[r2SCAN] ZrNb5 [Cmmm]: average net Bader charge per Zr atom = 0.82 e, average net Bader charge per Nb atom = -0.16 e
[r2SCAN] SrAlH4I [C2/m]: average net Bader charge per Sr atom = 1.57 e, average net Bader charge per Al atom = 2.30 e, average net Bader charge per H atom = -0.78 e, average net Bader charge per I atom = -0.75 e
[r2SCAN] Y2Ni3AlSi4 [P-4m2]: average net Bader charge per Y atom = 1.70 e, average net Bader charge per Ni atom = -0.91 e, average net Bader charge per Al atom = 1.85 e, average net Bader charge per Si atom = -0.63 e
[r2SCAN] MgCuIn2 [Cmcm]: average net Bader charge per Mg atom = 1.52 e, average net Bader charge per Cu atom = -0.93 e, average net Bader charge per In atom = -0.30 e
[r2SCAN] LiAc2NpS6 [P21/c]: average net Bader charge per Li atom = 0.90 e, average net Bader charge per Ac atom = 2.12 e, average net Bader charge per Np atom = 2.01 e, average net Bader charge per S atom = -1.19 e
[r²SCAN+U] EuMn2O3 [P-3m1]: average net Bader charge per Eu atom = 1.48 e, average net Bader charge per Mn atom = 1.46 e, average net Bader charge per O atom = -1.47 e
[r2SCAN] SrCaGe3 [Cmcm]: average net Bader charge per Sr atom = 1.39 e, average net Bader charge per Ca atom = 1.36 e, average net Bader charge per Ge atom = -0.92 e
[r²SCAN+rVV10] Ba2CdUS6 [C2/m]: average net Bader charge per Ba atom = 1.55 e, average net Bader charge per Cd atom = 1.03 e, average net Bader charge per U atom = 2.16 e, average net Bader charge per S atom = -1.05 e
[r2SCAN] CrMnRu4Ga2 [P4/mmm]: average net Bader charge per Cr atom = 0.93 e, average net Bader charge per Mn atom = 0.73 e, average net Bader charge per Ru atom = -0.62 e, average net Bader charge per Ga atom = 0.40 e
[r2SCAN] PTe2O7 [Pca21]: average net Bader charge per P atom = 3.86 e, average net Bader charge per Te atom = 2.70 e, average net Bader charge per O atom = -1.32 e
[r2SCAN] LuPb3 [Pm-3m]: average net Bader charge per Lu atom = 1.48 e, average net Bader charge per Pb atom = -0.49 e
[r²SCAN+U] MnCO3 (manganese carbonate) [P2/c]: average net Bader charge per Mn atom = 1.62 e, average net Bader charge per C atom = 2.38 e, average net Bader charge per O atom = -1.33 e
[r2SCAN] BiTa2O6F [Imma]: average net Bader charge per Bi atom = 2.18 e, average net Bader charge per Ta atom = 3.07 e, average net Bader charge per O atom = -1.26 e, average net Bader charge per F atom = -0.74 e
[r²SCAN+rVV10] Tl3Ac2PuSe6 [C2/m]: average net Bader charge per Tl atom = 0.55 e, average net Bader charge per Ac atom = 1.98 e, average net Bader charge per Pu atom = 1.73 e, average net Bader charge per Se atom = -1.23 e
[r2SCAN] La6Ni2Ga [Immm]: average net Bader charge per La atom = 0.78 e, average net Bader charge per Ni atom = -1.50 e, average net Bader charge per Ga atom = -1.66 e
[r2SCAN] Sr2Pd3ZnGa4 [P-4m2]: average net Bader charge per Sr atom = 1.41 e, average net Bader charge per Pd atom = -0.97 e, average net Bader charge per Zn atom = -0.16 e, average net Bader charge per Ga atom = 0.07 e
[r²SCAN+rVV10] HgCdS2 [P21/m]: average net Bader charge per Hg atom = 0.56 e, average net Bader charge per Cd atom = 0.93 e, average net Bader charge per S atom = -0.75 e
[r2SCAN] ordered BaPd3In0.5Al0.5 [C2/m]: average net Bader charge per Ba atom = 1.32 e, average net Bader charge per Pd atom = -0.78 e, average net Bader charge per In atom = 0.35 e, average net Bader charge per Al atom = 1.68 e
[r²SCAN+rVV10] C15H14N2O2S [P-1]: average net Bader charge per C atom = 0.22 e, average net Bader charge per H atom = 0.13 e, average net Bader charge per O atom = -1.19 e, average net Bader charge per N atom = -1.33 e, average net Bader charge per S atom = -0.03 e
[r²SCAN+rVV10] La4RhPtTe2 [P2/m]: average net Bader charge per La atom = 1.52 e, average net Bader charge per Rh atom = -1.75 e, average net Bader charge per Pt atom = -1.78 e, average net Bader charge per Te atom = -1.27 e
[r2SCAN] La2Rh6GeB [Pmmn]: average net Bader charge per La atom = 1.56 e, average net Bader charge per Rh atom = -0.55 e, average net Bader charge per Ge atom = 0.10 e, average net Bader charge per B atom = 0.06 e
[r2SCAN] PrVGe3 [P63/mmc]: average net Bader charge per Pr atom = 1.57 e, average net Bader charge per V atom = 0.87 e, average net Bader charge per Ge atom = -0.81 e
[r2SCAN] LaRuIn [Pnma]: average net Bader charge per La atom = 1.26 e, average net Bader charge per Ru atom = -1.21 e, average net Bader charge per In atom = -0.05 e
[r²SCAN+U] ordered K0.5Li0.5PuCl4 [P2/m]: average net Bader charge per K atom = 0.86 e, average net Bader charge per Li atom = 0.93 e, average net Bader charge per Pu atom = 2.08 e, average net Bader charge per Cl atom = -0.74 e
[r²SCAN+rVV10] C5H5BO4 [P21/c]: average net Bader charge per C atom = 0.25 e, average net Bader charge per H atom = 0.34 e, average net Bader charge per B atom = 2.32 e, average net Bader charge per O atom = -1.31 e
[r²SCAN+rVV10] C7H14BiNO2S2 [P21]: average net Bader charge per N atom = -1.11 e, average net Bader charge per H atom = 0.04 e, average net Bader charge per Bi atom = 1.50 e, average net Bader charge per C atom = 0.34 e, average net Bader charge per O atom = -1.26 e, average net Bader charge per S atom = -0.45 e
[r2SCAN] Y4CuAg2Al [R-3m]: average net Bader charge per Y atom = 1.53 e, average net Bader charge per Cu atom = -1.64 e, average net Bader charge per Ag atom = -1.57 e, average net Bader charge per Al atom = -1.35 e
[r2SCAN] Y3Mg3Ag2 [P-62m]: average net Bader charge per Y atom = 1.43 e, average net Bader charge per Mg atom = 0.33 e, average net Bader charge per Ag atom = -2.63 e
[r2SCAN] NbVNi4 [C2/m]: average net Bader charge per Nb atom = 1.07 e, average net Bader charge per V atom = 0.99 e, average net Bader charge per Ni atom = -0.51 e
[r²SCAN+rVV10] FrMg4Sb3 [P4/mmm]: average net Bader charge per Fr atom = 0.76 e, average net Bader charge per Mg atom = 1.54 e, average net Bader charge per Sb atom = -2.31 e
[r2SCAN] Ca2CrN3 [C2/c]: average net Bader charge per Ca atom = 1.49 e, average net Bader charge per Cr atom = 1.67 e, average net Bader charge per N atom = -1.55 e
[r2SCAN] Zr2MnFe3 [R-3m]: average net Bader charge per Zr atom = 1.28 e, average net Bader charge per Mn atom = -0.41 e, average net Bader charge per Fe atom = -0.72 e